Simulation summary

crystal & space group & method & cell volume [Å³] & number of atoms in the cell \\
\hline
MnO8Zn7 & P3m1 & PBE+U & 201.9 & 16 \\